Calculated properties

Q: What does r2SCAN+U give for monoclinic Li₃MnRhO₆ [C2]?
A: The depth of the other spin channel's band edge below the valence band maximum is 0.36 eV and the width of the fully spin-polarized energy window above the CBM is 2.34 eV.

Q: What does r2SCAN+rVV10 give for I41md NbP(001) on Cmc21 Si2N2O(110)?
A: The smallest cross-interface atomic separation is 2.05 angstrom.